Calculated properties

compound  space group  theory  remark  result
ZnHg4Se2Te3  I-4m2  SG4  -  unit cell volume 618.7 Å³; number of formula units Z 2
tetragonal TiNbMo6  P4/mmm, #123  r2SCAN meta-GGA  -  unit cell volume (8 atoms) 126.7 Å³
tetragonal ordered Hf0.5Ti0.5O2  I-4m2, #119  DFT (PBE)  -  unit cell volume 155.4 Å³; number of atoms in the cell 12
L12 CrPd3  Pm-3m  r2SCAN meta-GGA  -  cell volume V (Z = 1) 58.96 Å³
tetragonal SrMnIrP2  I-4m2, #119  DFT (PBEsol)  -  cell volume V 173.2 Å³; number of formula units Z 2
orthorhombic FeO(OH)  Fdd2, #43  r2SCAN meta-GGA  -  unit cell volume (64 atoms) 522.9 Å³; volume per atom 8.170 Å³
hexagonal BaNiO3  P63mc, #186  PET-OMat-S (machine-learned potential)  -  volume of the conventional unit cell 136.3 Å³; number of atoms in the cell 10
hexagonal SiPb  P63mc, #186  vdW-DF  -  unit cell volume (Z = 2) 132.9 Å³
C49 HfSi2  Cmcm  r2SCAN meta-GGA  -  conventional cell volume 194.2 Å³; number of atoms in the cell 12
tetragonal SrCaNb2O6  I-42m, #121  SevenNet-0 (machine-learned potential)  -  cell volume V (20 atoms) 263.0 Å³
orthorhombic Lu2Se3  Pnma, #62  r2SCAN+rVV10  -  unit-cell volume (20 atoms) 459.0 Å³; volume per atom 22.95 Å³
smithsonite (ZnCO3)  R-3c  PBE+D3(BJ)  -  unit-cell volume (hexagonal axes, Z = 6) 286.9 Å³
rhombohedral Sr3Bi2Te2S4  R-3m, #166  r2SCAN+rVV10  -  cell volume (hexagonal axes) 972.5 Å³; number of formula units Z 3
KAgNaIrH6  F-43m  r2SCAN+D3(BJ)  -  volume of the conventional unit cell 433.5 Å³; number of formula units Z 4
monoclinic Nb4VN5  C2/m, #12  PET-OMat-S (machine-learned potential)  not the ground state  unit cell volume 213.2 Å³; number of formula units Z 2
tetragonal BaAuSn3  I4mm, #107  optB86b-vdW  -  unit cell volume (Z = 2) 284.8 Å³